- TiO2 glass, Al_i, mean over sites: HSE06 (remark: this method failed its lab check; a learned potential made the glass; the carrier often lies away from the defect) (+3/+2) thermodynamic transition level above the valence band edge 3.36 eV, (+3/+2) thermodynamic transition level below the conduction band edge 0.88 eV, (+2/+1) thermodynamic transition level above the valence band edge 3.54 eV, (+2/+1) thermodynamic transition level below the conduction band edge 0.70 eV
- ferroelectric orthorhombic ZrO2, F_i: r2SCAN with HSE06 band edges (+2/+1) thermodynamic transition level above the valence band edge 0.90 eV, (+1/-1) thermodynamic transition level above the valence band edge 1.62 eV, (+1/-1) thermodynamic transition level below the conduction band edge 3.87 eV
- K2HfH6 (P-62m), Co_Hf: DD-RSH-CAM (remark: further charges may be stable) (+3/+2) thermodynamic transition level above the valence band edge 0.68 eV, (+3/+2) thermodynamic transition level below the conduction band edge 5.45 eV, (+2/+1) thermodynamic transition level above the valence band edge 2.27 eV, (+2/+1) thermodynamic transition level below the conduction band edge 3.86 eV, (+1/0) thermodynamic transition level above the valence band edge 2.88 eV, (+1/0) thermodynamic transition level below the conduction band edge 3.25 eV
- amorphous Ta2O5, Ti on Ta's site, mean over sites: r2SCAN (remark: the same calculation in HSE06 failed its lab check; a learned potential made the glass) (0/-1) thermodynamic transition level above the valence band edge 0.34 eV, (-1/-2) thermodynamic transition level above the valence band edge 3.74 eV, (-2/-3) thermodynamic transition level above the valence band edge 3.96 eV, (-1/-3) thermodynamic transition level above the valence band edge 3.85 eV
- SrLaSbTe (R3m), Mg_La: HSE06 (0/-1) thermodynamic transition level above the valence band edge 0.03 eV, (0/-1) thermodynamic transition level below the conduction band edge 0.89 eV
- K3B6O10Br (R3m), v_Br: r2SCAN with HSE06 band edges (+1/0) thermodynamic transition level above the valence band edge 4.62 eV, (+1/0) thermodynamic transition level below the conduction band edge 2.04 eV, (0/-1) thermodynamic transition level above the valence band edge 6.29 eV, (0/-1) thermodynamic transition level below the conduction band edge 0.37 eV
- NaErS2 (R-3m), Mg_Er: HSE06 (remark: 4f levels left out) (+1/-1) thermodynamic transition level above the valence band edge 0.51 eV, (+1/-1) thermodynamic transition level below the conduction band edge 2.74 eV
- 4H-SiC, B_C–F_C complex: r2SCAN (+2/0) thermodynamic transition level above the valence band edge 1.06 eV